First-principles data

[PET-MAD-S 1.6 (machine-learned potential)] TiZrSiGe [Pm, monoclinic]: unit cell volume (8 atoms) = 134.9 Å³, volume per atom = 16.87 Å³
[r2SCAN meta-GGA] InHg₂AgSe₃S [Cm, monoclinic]: unit cell volume (Z = 2) = 445.8 Å³
[MACE-MPA-0 (machine-learned potential)] SrGaSnH (strontium gallium tin hydride) [P3m1, trigonal]: unit cell volume = 87.69 Å³, number of atoms in the cell = 4
[r²SCAN+U] MgCoAlO₄ (magnesium cobalt aluminum oxide) [P4₁22, tetragonal]: unit cell volume (28 atoms) = 264.3 Å³, volume per atom = 9.440 Å³
[r²SCAN+U+rVV10] Mn₂Sn₂O₅ (manganese tin oxide) [P1̄, triclinic]: unit cell volume = 492.1 Å³, number of formula units Z = 4
[r2SCAN meta-GGA] 3R-ScAgO₂: unit cell volume (hexagonal axes) = 165.2 Å³, number of formula units Z = 3
[HSE06 hybrid DFT] YTeO [Cmce, orthorhombic]: unit cell volume (24 atoms) = 494.7 Å³
[AM05] Mn3GaN [Pm-3m]: unit cell volume (5 atoms) = 51.93 Å³
[PET-OMAD-S+D3(BJ) (machine-learned potential)] Zn₂Pb₃Te₅ (zinc lead telluride) [I4̄m2, tetragonal]: unit cell volume (Z = 2) = 728.5 Å³
[HSE06+D3] S [Cmcm, orthorhombic]: unit cell volume = 206.2 Å³, number of atoms in the cell = 8
[r²SCAN+rVV10] Zr₄N₂O₅ [I4cm, tetragonal]: unit cell volume (Z = 8) = 1045 Å³, volume per atom = 11.88 Å³
[r²SCAN+U] MgCs₂SiO₄ [Cmc2₁, orthorhombic]: unit cell volume = 601.0 Å³, number of atoms in the cell = 32, volume per atom = 18.78 Å³
[PET-MAD-S 1.6 (machine-learned potential)] Lu₂S₂Se [Immm, orthorhombic]: unit cell volume = 254.8 Å³, number of formula units Z = 2, volume per atom = 25.48 Å³
[r2SCAN meta-GGA] Hf-Ru-Cu compound HfRu₅Cu₂ [Pma2, orthorhombic]: unit cell volume (Z = 2) = 224.6 Å³
[DFT (PBEsol)] Sr2Ag2SeTeF2 [P4mm]: unit cell volume (8 atoms) = 164.9 Å³, volume per atom = 20.61 Å³
[r²SCAN+U] WLiSb₂O₈ [Cmmm, orthorhombic]: unit cell volume = 271.2 Å³, number of formula units Z = 2
[HSE06 hybrid DFT] Cu₃PS₄ [Pmn2₁, orthorhombic]: unit cell volume (Z = 2) = 281.6 Å³
[DFT (PBEsol)] Ag3CuBr8 [R-3m]: unit cell volume (hexagonal axes) = 875.3 Å³, number of formula units Z = 3
[r2SCAN meta-GGA] VCo₂Ge (vanadium cobalt germanide) [I4/mmm, tetragonal]: unit cell volume (8 atoms) = 93.76 Å³
[DFT (PBEsol)] MoWO5 [Amm2]: unit cell volume = 183.5 Å³, number of formula units Z = 2
[MS-PBEl] TaNb2Mn3 [P4/mmm]: unit cell volume (Z = 1) = 84.49 Å³
[r²SCAN+D3(BJ)-ATM] Ta-Nb-Mo compound TaNb₂Mo₁₃ [P4/mmm, tetragonal]: unit cell volume (16 atoms) = 254.1 Å³
[GFN1-xTB (tight binding)] cubic InN: unit cell volume = 139.3 Å³, number of atoms in the cell = 8
[optB86b-vdW] Cu3Te4Cl4 [Cmce]: unit cell volume (44 atoms) = 1138 Å³
[HSE06 hybrid DFT] W-Ag-Ni compound W₃Ag₂Ni [P4/mmm, tetragonal]: unit cell volume = 90.58 Å³, number of formula units Z = 1, volume per atom = 15.10 Å³
[r²SCAN+U] FeBaAtO₆ [P312, trigonal]: unit cell volume (9 atoms) = 144.2 Å³
[PET-OMat-S (machine-learned potential)] GaIn₂AlP₃As [P1, triclinic]: unit cell volume = 387.6 Å³, number of formula units Z = 2
[HSE12s] Sc-Li-Al-Ga compound Sc₄Li₂Al₃Ga [Amm2, orthorhombic]: unit cell volume = 401.3 Å³, number of formula units Z = 2
[DFT (PBE)] Ti-Nb-Co compound Ti₅NbCo₂ [P4̄m2, tetragonal]: unit cell volume (Z = 1) = 120.9 Å³
[r²SCAN+rVV10] In₇AlSb₈ (indium aluminum antimonide) [F4̄3m, cubic]: unit cell volume = 2170 Å³, number of formula units Z = 4
[r2SCAN meta-GGA] NaCl-type TbTe: unit cell volume = 234.7 Å³, number of atoms in the cell = 8
[r2SCAN meta-GGA] Zn4Se3S [P-43m]: unit cell volume = 175.4 Å³, number of atoms in the cell = 8